Computed values

Fe6SiB2 in Immm | r2SCAN meta-GGA | ρ 7.11 g/cm³
La6 O1 P3 S2 in C2/m | r2SCAN+rVV10 | real relative permittivity (n² − k²) at 633 nm 4.5 | imaginary permittivity ε″ at 633 nm 1.0
Cu1 Mn1 S4 Zr1 in Imma | r2SCAN meta-GGA | μ_Cu -0.09 Bohr magnetons | μ_Mn 3.87 Bohr magnetons | μ_Zr 0.04 Bohr magnetons
Cu1 O2 Rh1 in P63/mmc | r2SCAN meta-GGA | average second-order on-site IFC of Cu atoms 174 N/m | average second-order on-site IFC of Rh atoms 505 N/m | average second-order on-site IFC of O atoms 281 N/m
O8 Ta1 Ti3 in P2, (111) surface plane, terminated by O over O and O, from the bulk band edges | HSE06 hybrid DFT | surface ionization energy 5.41 eV
germanium | r2SCAN meta-GGA | ρ 5.28 g/cm³ | energy relative to competing phases 1 meV/atom | cohesive energy Ec 3.88 eV/atom [measured: density 5.32 g/cm³ (fcc, 293 K), cohesive energy 3.88 eV per atom (diamond type, Born-Haber cycle)]
Hf2 Ru1 Si2 in C2/m, neutral Ru vacancy (VRu), 30 atoms/cell | HSEsol | D(E) averaged from about 0.4 eV below to about 0.4 eV above EF 0.350 states/eV per atom
InAsF6 in R-3 | r2SCAN meta-GGA | dE_g/dP -212 meV/GPa | calculated bandgap volume deformation potential αV 4.10 eV | calculated volume deformation potential of the minimum direct band gap 3.85 eV | bulk modulus of elasticity 19.3 GPa
Ca1 La2 Se4 in P2/m | r2SCAN+rVV10 | r.m.s. amplitude of vibration of selenium parallel to the a axis at 298 K 0.101 Å | Se rms displacement from equilibrium along b, ⟨u_b²⟩^(1/2), at 298 K 0.100 Å | rms displacement of Se along c at 298 K 0.103 Å
sinoite (disilicon dinitride oxide), C dopant on a N site (CN) | r2SCAN with HSE06 band edges | number of unpaired spins in charge state +1 0.00 | number of unpaired spins in charge state 0 1 | number of unpaired spins in charge state -1 0.00
Ga4Al2P3As3 in P-4m2, +4.5% uniaxial strain along [100] | r2SCAN meta-GGA | lowest zone-centre optic mode frequency (negative when imaginary) 62.24 cm^-1 | mean clamped-ion dielectric constant 9.674 | directionally averaged long-wavelength refractive index 3.110
Ca1 Cl6 Pu1 in R-3 | r2SCAN+rVV10 | calculated smallest valence-to-conduction band separation at the same k-point 1.20 eV | calculated electronic band gap Eg with SOC included 1.20 eV
Bi2 Li1 Na1 Se4 in P2/m | evGW@r2SCAN | calculated bandgap energy 1.87 eV
Fe(C4H4N8)(SCN)2·2H2O in P-1 | r2SCAN+rVV10 | electron occupation of the 3d subshell per iron atom 6.5 | occupied Fe 3d band center relative to the valence band maximum -0.99 eV | electron occupation of the 2p subshell per carbon atom 2.2 | occupied C 2p band center relative to the valence band maximum -6.12 eV | electron occupation of the 2p subshell per oxygen atom 5.0 | occupied O 2p band center relative to the valence band maximum -6.26 eV
Al1 Hf2 N1 Ti1 in P4/mmm | r2SCAN meta-GGA | EFG tensor eigenvalue Vzz for N -2.25 ×10²¹ V/m² | ηQ(N) 0.00 | magnitude of CQ(N) 1.11 MHz | highest pure quadrupole resonance frequency of nitrogen 0.834 MHz
Al2 Sr3 Zn3 in Cmcm | r2SCAN meta-GGA | net magnetic moment μ 0.00 μB/atom